Computed values

triclinic Li<sub>2</sub>BaTcCl<sub>8</sub> (lithium barium technetium chloride) [P-1] | r²SCAN+rVV10 | mean atomic spin moment of technetium including its induced spin density 3 μ_B
LiYRhP [F-43m] | r2SCAN | hole effective mass m<sub>h</sub>* harmonically averaged over directions 0.251 mₑ
Ba3TiAs4 [Pnma] | r²SCAN+rVV10 shifted to the HSE06 gap | theoretical E<sub>onset</sub> − E<sub>g</sub> 0.12 eV | direct absorption onset at α = 10 μm⁻¹ 1.66 eV | linear absorption coefficient (direct transitions, 589 nm) 24 per μm | limiting efficiency of a 0.5-micrometre-thick solar cell based on the direct absorption spectrum 29.1 %
BaMgPt [P4/nmm] | r2SCAN | Ba 5d contribution to N(E<sub>F</sub>) in states per eV per Ba atom 0.36 | Pt 5d contribution to N(E<sub>F</sub>) in states per eV per Pt atom 0.075
CaYCuTeS2 [Cmcm], at 300 K | r2SCAN | median group velocity of heat-carrying phonons along the direction of highest thermal conductivity 1.7 km/s | κ-weighted median phonon lifetime for transport along the most conductive direction 8.4 ps
tetragonal Fr<sub>5</sub>HF<sub>4</sub> [I4/m] | HSE06 | theoretical direct band gap 4.425 eV
orthorhombic Sr-Pt-In compound SrPtIn [Pnma] | r2SCAN | volume per atom 24.5 Å^3/atom
hexagonal Tc-Pt compound Tc<sub>3</sub>Pt [P6<sub>3</sub>/mmc] | the RPA on formation and cohesion (on r²SCAN's orbitals) | RPA cohesive energy 6.93 eV per atom | formation energy E<sub>f</sub> at the RPA level -0.334 eV per atom
tetragonal Tm<sub>2</sub>CdGe<sub>2</sub> (thulium cadmium germanide) [P4/mbm] | HSE06 | σ<sub>aa</sub>/τ at zero doping and T = 300 K 190 ×10¹⁸ per Ω m s | σ<sub>aa</sub>/τ at zero doping and T = 600 K 190 ×10¹⁸ per Ω m s | σ<sub>aa</sub>/τ at zero doping and T = 900 K 190 ×10¹⁸ per Ω m s | ratio of c-axis electrical conductivity to relaxation time at 300 K without doping 280 ×10¹⁸ per Ω m s | ratio of c-axis electrical conductivity to relaxation time at 600 K without doping 280 ×10¹⁸ per Ω m s | ratio of c-axis electrical conductivity to relaxation time at 900 K without doping 280 ×10¹⁸ per Ω m s
monoclinic CrV<sub>2</sub>S<sub>6</sub> (chromium vanadium sulfide) [P2/c] | r²SCAN+rVV10 | pressure coefficient of the band gap dE_g/dP -52.5 meV/GPa | theoretical band gap volume deformation potential 1.67 eV | normalized volume derivative of the magnetic moment, (V/M)(dM/dV) 0.48 | K 31.9 GPa
monoclinic Mg<sub>4</sub>W<sub>3</sub>TeO<sub>16</sub>(001) slab [P2] | r2SCAN | specific surface energy 1.95 J m⁻²
tetragonal BiThTe (bismuth thorium telluride) [P4/nmm] | r²SCAN+rVV10 | E<sub>f</sub> -1.09 eV per atom
trigonal Cs<sub>3</sub>Na<sub>2</sub>PuBr<sub>9</sub> (cesium sodium plutonium bromide) [P-3m1] | r²SCAN+rVV10 | hole effective mass in the ab plane 1.9 mₑ
B2 NbRu [Pm-3m] | rSCAN | density of states within about 0.2 eV of the Fermi energy 1.588 states/eV per atom | mean Fermi speed 3.304 10⁵ m/s
I-42d CuBSe2(103) on P42/nmc ZrO2(100), fit 2 | r²SCAN+rVV10 with HSE06 band edges | valence band offset of CuBSe<sub>2</sub> with respect to ZrO<sub>2</sub> 2.82 eV | conduction band offset of CuBSe<sub>2</sub> with respect to ZrO<sub>2</sub> -0.528 eV
CsInI3 [R-3], -1.5% biaxial strain in the (0001) plane | PBEsol | volume per atom 43.0 Å^3/atom
tetragonal Ba-Sr-Zn compound BaSrZn<sub>2</sub> [P4/mmm] | LDA | density of states within about 0.2 eV of the Fermi energy 0.482 states/eV per atom | mean Fermi speed 6.383 10⁵ m/s
orthorhombic Co-Pt-Pd-Ni compound Co<sub>4</sub>PtPdNi<sub>2</sub> [Cmmm], at 10 GPa | PET-OMat-S (machine-learned potential) | volume per atom 11.3 Å^3/atom
hexagonal Re<sub>3</sub>N (rhenium nitride) [P-6m2] | PBEsol + spin-orbit coupling | Drude plasma energy 6.1 eV | rms Fermi velocity 0.62 ×10⁶ m/s | logarithmic average phonon frequency ω<sub>log</sub> 25 meV | ħω̄_2 34 meV | λ⟨ω²⟩ 530 meV² | phonon energy ħω where cumulative λ(ω) reaches λ/2 22 meV
tetragonal Ti<sub>5</sub>Si<sub>2</sub>As [I4/mcm] | r2SCAN | reflectance (λ = 450 nm) 45 % | reflectance (λ = 550 nm) 50 % | reflectance (λ = 633 nm) 48 % | reflectance (λ = 650 nm) 48 %
orthorhombic W-Cr compound W<sub>3</sub>Cr [Cmmm] | HISS | theoretical band gap 0.00 eV
Cs3AgCd2Br8 [P-3m1] | r²SCAN+rVV10 shifted to the HSE06 gap | n<sub>⊥c</sub> (λ = 589 nm) 1.85 | n (E ∥ c, λ = 589 nm) 1.89
cubic Co<sub>11</sub>Si<sub>5</sub> (cobalt silicide) [Pm-3m] | MACE-MPA-0 (machine-learned potential) | lowest zone-center optical phonon frequency (negative if imaginary) 50.71 cm-1
triclinic CaCrP<sub>2</sub>O<sub>7</sub> [P-1] | r²SCAN + spin-orbit coupling | local orbital moment on Cr with [0.11 −0.55 1] as the spin quantisation axis -0.036 μ_B
Cu<sub>69</sub>Hf<sub>31</sub> metallic glass | r2SCAN (remark: a learned potential made the glass; this method failed its lab check) | total thermal conductivity κ<sub>tot</sub> at 100 K 1.89 W m-1 K-1 | total thermal conductivity κ<sub>tot</sub> at 150 K 2.67 W m-1 K-1 | total thermal conductivity κ<sub>tot</sub> at 200 K 3.41 W m-1 K-1 | total thermal conductivity κ<sub>tot</sub> at 250 K 4.15 W m-1 K-1 | total thermal conductivity κ<sub>tot</sub> at 400 K 6.40 W m-1 K-1 | total thermal conductivity κ<sub>tot</sub> at 500 K 7.93 W m-1 K-1
rhombohedral Ag<sub>2</sub>MgMn<sub>2</sub>O<sub>6</sub> (silver magnesium manganese oxide) [R-3] | r²SCAN+U (remark: elastically unstable) | elastic stiffness constant C<sub>15</sub> -9.2 GPa
triclinic Fr<sub>4</sub>Pd(PO<sub>4</sub>)<sub>2</sub> [P-1] | r2SCAN | m<sub>h</sub>* (4° from b) 19 mₑ
triclinic C<sub>25</sub>H<sub>28</sub>N<sub>2</sub>O<sub>12</sub>S<sub>2</sub> [P1] | r²SCAN+rVV10 | volume per atom 9.5 Å^3/atom
monoclinic Cs<sub>4</sub>NaHf<sub>3</sub>H<sub>2</sub>F<sub>19</sub> [P2<sub>1</sub>/m] | HSE06 | theoretical band gap 9.17 eV
CdI2-type CoI<sub>2</sub> | AM05 (remark: it relaxed far from the starting structure) | spin moment of cobalt 0.85 μ_B
tetragonal W-Cu compound WCu<sub>8</sub> [I4/mmm], same cell size and shape as WIr<sub>8</sub> | HSE12s | density of states within about 0.2 eV of the Fermi energy 0.471 states/eV per atom
Ba6RhN2Br3 [C2/m] | r²SCAN + spin-orbit coupling | r²SCAN bandgap including SOC 1.65 eV